Simulation summary

With HSE06, we obtain for Ca on Hf's site next to interstitial H in monoclinic HfO2 (P21/c) a (-/3-) CTL above the VBM of 4.59 eV and a (-/3-) CTL below the CBM of 1.10 eV. Calculations on C$_{O}$ in Mo$_3$Al$_2$O$_{12}$ (Pbcn, No. 60) (on the 8d position, fractional coordinates 0.02, 0.18, 0.42) with r2SCAN with HSE06 band edges (remark: further charges may be stable) yield a (-/2-) CTL above the VBM of 4.82 eV and a (-/2-) CTL below the CBM of 0.47 eV. With DD-RSH-CAM, we obtain for La on Ba's site in Ba4MgSi2N6 (Fddd) (site 16g at 0.12 0.12 0.29) (remark: further charges may be stable) a (+/0) CTL above the VBM of 3.03 eV and a (+/0) CTL below the CBM of 0.02 eV. Calculations on F$_{i}$ in beta-Ga$_2$O$_3$ with HSE06 yield a (3+/2+) CTL above the VBM of 0.46 eV, a (3+/2+) CTL below the CBM of 3.74 eV, a (2+/+) CTL above the VBM of 1.00 eV, a (2+/+) CTL below the CBM of 3.21 eV, a (+/-) CTL above the VBM of 1.91 eV and a (+/-) CTL below the CBM of 2.30 eV. Calculations on Pb$_{Bi}$ in BiTlTe$_2$ (R$\bar{3}$m, No. 166) with HSE06 yield a (0/-) CTL above the VBM of 0.00 eV and a (0/-) CTL below the CBM of 0.67 eV. With r2SCAN with HSE06 band edges, we obtain for H$_{i}$ in IrY$_3$O$_6$ (R$\bar{3}$, No. 148) a (+/-) CTL above the VBM of 1.70 eV and a (+/-) CTL below the CBM of 2.15 eV. With r2SCAN with HSE06 band edges, we obtain for V$_{O}$ in RhSr$_2$SbO$_6$ (P2$_1$/c, No. 14) (Wyckoff position 4e at (0.25, 0.72, 0.46)) (remark: further charges may be stable) a (0/-) CTL above the VBM of 1.72 eV and a (0/-) CTL below the CBM of 0.31 eV. Calculations on H$_{i}$ in Ti$_2$CaO$_5$ (Pbam, No. 55) with DD-RSH-CAM yield a (+/0) CTL above the VBM of 4.57 eV, a (0/-) CTL above the VBM of 4.84 eV and a (0/-) CTL below the CBM of 0.69 eV. With HSE06, we obtain for As on S's site in KPt2S3 (R-3m) a (+/0) CTL above the VBM of 0.43 eV, a (+/0) CTL below the CBM of 1.69 eV, a (0/-) CTL above the VBM of 1.00 eV and a (0/-) CTL below the CBM of 1.12 eV. Calculations on Si$_{N}$ in Sr$_2$CN$_2$Cl$_2$ (C2/m, No. 12) with r2SCAN with HSE06 band edges (remark: further charges may be stable) yield a (0/-) CTL above the VBM of 3.41 eV and a (0/-) CTL below the CBM of 2.05 eV. With r2SCAN, we obtain for the (W$_{Hf}$–V$_{O}$) defect complex in ordered Hf$_{0.5}$Zr$_{0.5}$O$_2$ (Pc, No. 7) (chemically ordered alloy) (remark: some electrons of W_Hf–v_O(-3) may be the host's own) a (2-/3-) CTL above the VBM of 4.08 eV. Calculations on interstitial Ta in MgTa2O6 (P42/mnm) with r2SCAN with HSE06 band edges yield a (0/-) CTL above the VBM of 3.98 eV and a (0/-) CTL below the CBM of 0.43 eV. With HSE06, we obtain for P on C's site in Al5C3N (P63mc) (site 2a at 0 0 0.35) a (+/0) CTL above the VBM of 1.54 eV and a (+/0) CTL below the CBM of 0.09 eV. Calculations on Br$_{O}$ in a-Ti$_{33.33}$O$_{66.67}$ (averaged over sites) with r2SCAN (remark: the same calculation in HSE06 failed its lab check; a learned potential made the glass) yield a (+/0) CTL above the VBM of 2.78 eV, a (0/-) CTL above the VBM of 2.94 eV and a (+/-) CTL above the VBM of 2.87 eV. With r2SCAN+rVV10 with HSE06 band edges, we obtain for V$_{Se}$ in Ga$_7$Se$_{10}$ (R32, No. 155) (on the 9d position, fractional coordinates 0.59, 0, 0) (remark: further charges may be stable) a (0/-) CTL above the VBM of 1.45 eV, a (0/-) CTL below the CBM of 1.11 eV, a (-/2-) CTL above the VBM of 1.84 eV and a (-/2-) CTL below the CBM of 0.71 eV. With HSE06, we obtain for N$_{Se}$ in CdCsAsSe$_3$ (P2$_1$/c, No. 14) (Wyckoff position 4e at (0.34, 0.65, 0.63)) a (+/0) CTL above the VBM of 0.50 eV, a (+/0) CTL below the CBM of 2.33 eV, a (0/-) CTL above the VBM of 1.33 eV and a (0/-) CTL below the CBM of 1.50 eV. Calculations on Fe$_{V}$ in β-VAgO$_3$ (Cm, No. 8) (site at 0.42 0 0.64, multiplicity 2, Wyckoff letter a) with r2SCAN with HSE06 band edges (remark: further charges may be stable) yield a (0/-) CTL above the VBM of 1.41 eV, a (0/-) CTL below the CBM of 1.45 eV and a (-/2-) CTL above the VBM of 1.92 eV. Calculations on Ca$_{i}$ in aragonite CaCO$_3$ with r2SCAN with HSE06 band edges (remark: further charges may be stable) yield a (2+/0) CTL above the VBM of 3.83 eV and a (2+/0) CTL below the CBM of 2.38 eV. With r2SCAN, we obtain for the (V$_{As}$–V$_{B}$) defect complex in zincblende BAs (remark: v_As–v_B(-2) can rearrange into a lower defect; v_As–v_B can rearrange into a lower defect) a (2-/3-) CTL above the VBM of 1.49 eV. With HSE06, we obtain for N on O's site in SbP5O14 (Pnma) (site 8d at 0.12 0.5 0.68) a (0/-) CTL above the VBM of 1.01 eV and a (0/-) CTL below the CBM of 5.31 eV. With r2SCAN with HSE06 band edges, we obtain for V$_{Y}$ in YSrF$_5$ (C2/c, No. 15) a (0/-) CTL above the VBM of 1.74 eV, a (0/-) CTL below the CBM of 7.74 eV, a (-/2-) CTL above the VBM of 1.89 eV, a (-/2-) CTL below the CBM of 7.59 eV, a (2-/3-) CTL above the VBM of 2.72 eV and a (2-/3-) CTL below the CBM of 6.76 eV. With HSE06, we obtain for Mg$_{Cu}$ in CuYSe$_2$ (P2/m, No. 10) (remark: further charges may be stable) a (+/0) CTL above the VBM of 1.58 eV and a (+/0) CTL below the CBM of 0.02 eV. With r2SCAN+rVV10 with HSE06 band edges, we obtain for Au$_{Mo}$ in 2H-MoS$_2$ (P6$_3$/mmc, No. 194) a (+/0) CTL above the VBM of 0.14 eV, a (+/0) CTL below the CBM of 1.33 eV, a (0/-) CTL above the VBM of 0.72 eV, a (0/-) CTL below the CBM of 0.75 eV, a (-/2-) CTL above the VBM of 1.25 eV and a (-/2-) CTL below the CBM of 0.23 eV. With HSE06, we obtain for Bi$_{I}$ in BiSr$_4$I$_5$ (C2/m, No. 12) (crystallographic site 2c, frac. coords. [0, 0, 0.5]) a (+/0) CTL above the VBM of 0.17 eV, a (+/0) CTL below the CBM of 1.81 eV, a (0/-) CTL above the VBM of 0.56 eV, a (0/-) CTL below the CBM of 1.43 eV, a (-/2-) CTL above the VBM of 1.68 eV and a (-/2-) CTL below the CBM of 0.31 eV. With PBE0, we obtain for F$_{O}$ in θ-Al$_2$O$_3$ (C2/m, No. 12) a (+/-) CTL above the VBM of 6.48 eV. Calculations on the (B$_{Si}$–P$_{Si}$) defect complex in sinoite (Si$_2$N$_2$O) with r2SCAN yield a (+/0) CTL above the VBM of -0.18 eV and a (0/2-) CTL above the VBM of 4.56 eV. Calculations on V$_{Tm}$ in InTm$_2$Na$_3$Se$_6$ (C2/m, No. 12) with r2SCAN+rVV10 with HSE06 band edges (remark: further charges may be stable; 4f levels left out) yield a (2-/3-) CTL above the VBM of 1.22 eV and a (2-/3-) CTL below the CBM of 0.99 eV. Calculations on Cl$_{i}$ in ScOCl (Pmmn, No. 59) with r2SCAN+rVV10 with HSE06 band edges yield a (+/0) CTL above the VBM of 1.79 eV, a (+/0) CTL below the CBM of 4.21 eV, a (0/-) CTL above the VBM of 2.12 eV and a (0/-) CTL below the CBM of 3.88 eV. Calculations on interstitial O in Y4Hf3O12 (P-1) with HSE06 yield a (2+/+) CTL above the VBM of 0.69 eV, a (2+/+) CTL below the CBM of 5.43 eV, a (+/0) CTL above the VBM of 0.76 eV, a (+/0) CTL below the CBM of 5.36 eV, a (0/2-) CTL above the VBM of 1.79 eV and a (0/2-) CTL below the CBM of 4.33 eV. With HSE06, we obtain for I$_{O}$ in a-Zr$_{33.33}$O$_{66.67}$ (averaged over sites) (remark: this method failed its lab check; a learned potential made the glass; the carrier often lies away from the defect) a (+/0) CTL above the VBM of 4.46 eV, a (+/0) CTL below the CBM of 0.75 eV, a (0/-) CTL above the VBM of 4.47 eV, a (0/-) CTL below the CBM of 0.74 eV, a (+/-) CTL above the VBM of 4.47 eV and a (+/-) CTL below the CBM of 0.74 eV. Calculations on Zn$_{V}$ in V$_2$Zn$_4$O$_9$ (P2$_1$, No. 4) (site at 0.14 0.17 0.0, multiplicity 2, Wyckoff letter a) with r2SCAN with HSE06 band edges yield a (2-/3-) CTL above the VBM of 1.84 eV and a (2-/3-) CTL below the CBM of 2.15 eV. Calculations on O$_{i}$ in Sn$_2$O$_5$S (P$\bar{4}$2$_1$c, No. 114) with r2SCAN with HSE06 band edges yield a (0/2-) CTL above the VBM of 2.37 eV and a (0/2-) CTL below the CBM of 2.23 eV.